We ran r2SCAN meta-GGA on Fe2Al5 (C2/m) and found that its cell volume V is 201.7 Å³, its number of formula units Z is 2 and its volume per atom is 14.41 Å³.
We ran DFT-LDA on NbFePb2O6 (#123) and found that its cell volume V is 120.2 Å³, its number of atoms in the cell is 10 and its volume per atom is 12.02 Å³.
We ran r2SCAN meta-GGA on Ga2NiLu (#63) and found that its cell volume V (Z = 4) is 259.7 Å³.
We ran HSE06 hybrid DFT on Cd4Mg4S4Te3Se (#139) and found that its cell volume V is 727.4 Å³ and its number of atoms in the cell is 32.
When Zn2Be49Pt12HfLu3Li5 (#25) is calculated with r2SCAN meta-GGA, the cell volume V is 732.2 Å³ and the number of atoms in the cell is 72.
When PbGeSSe (Pmc21) is calculated with PET-OMAD-S (machine-learned potential), the cell volume V is 188.7 Å³ and the number of atoms in the cell is 8.
We ran r2SCAN+D3(BJ) on Zr3Te5Se (#146) and found that its cell volume V (hexagonal axes) is 812.5 Å³, its number of formula units Z is 3 and its volume per atom is 30.09 Å³.
When Pt2Hf3B4 (#71) is calculated with r2SCAN meta-GGA, the cell volume V is 221.9 Å³ and the number of atoms in the cell is 18.
We ran r2SCAN meta-GGA on CsHBr4 (C2/m) and found that its cell volume V (Z = 2) is 401.0 Å³ and its volume per atom is 33.42 Å³.
We ran PET-OMat-S (machine-learned potential) on Ca2CdSbBi (#36) and found that its cell volume V (20 atoms) is 619.5 Å³.
When Zn16ReP7N24 (P1) is calculated with r2SCANh, the cell volume V is 509.8 Å³, the number of formula units Z is 1 and the volume per atom is 10.62 Å³.
When bismuthinite (Bi2S3) is calculated with r2SCAN+D3(BJ), the cell volume V (20 atoms) is 500.5 Å³.
We ran DFT (PBEsol) on YAlN2 (P3m1) and found that its cell volume V is 112.1 Å³ and its number of formula units Z is 2.
We ran r2SCAN meta-GGA on AgPtSc (#63) and found that its cell volume V (12 atoms) is 209.8 Å³.
We ran PET-OMAD-S (machine-learned potential) on MAX-phase GaNb2C and found that its cell volume V (Z = 2) is 113.5 Å³.
When TiSrO3 (#99) is calculated with r2SCAN+D3(BJ)-ATM, the cell volume V is 59.34 Å³, the number of formula units Z is 1 and the volume per atom is 11.87 Å³.